## ScFe (Pm-3m, cubic)
MACE-MPA-0 (machine-learned potential) results
mean atomic volume: 15.6 Å^3/atom